Simulation summary

r²SCAN predicts that ordered Si1.5Ge0.5C (space group No. 8) has a volume of the unit cell (12 atoms) of 167.7 Å³. r²SCAN predicts that NaNbO2 (sodium niobium oxide) (space group No. 194) has a unit-cell volume (Z = 2) of 87.12 Å³ and a volume per atom of 10.89 Å³. r2SCAN+rVV10 gives PbTiO3 (space group Amm2) a unit cell volume of 124.0 Å³ and a number of formula units Z of 2. r²SCAN gives Fe3Ir2TeS12 (space group No. 11) a unit cell volume (Z = 2) of 594.7 Å³ and a volume per atom of 16.52 Å³.